First-principles data

chalcopyrite zinc tin phosphide, temperature: 300, doping: 18 by r²SCAN → electron conductivity effective mass at n = 10¹⁸ cm⁻³ and 300 K 0.12 m_0, Fermi surface complexity factor at an electron concentration of 10¹⁸ cm⁻³ and 300 K 1.1, (S²σ)_max for electron doping along the highest-PF axis (CRTA, τ = 10 fs, T = 300 K) 22.2 μW/(cm K²), hole conductivity effective mass at p = 10¹⁸ cm⁻³ and 300 K 0.47 m_0, complexity factor Nv*K* at room temperature for hole doping of 10¹⁸ cm⁻³ 3.9, peak thermoelectric power factor (PF) for holes along the most favourable axis at room temperature with a constant relaxation time of 10 fs 14.8 μW/(cm K²)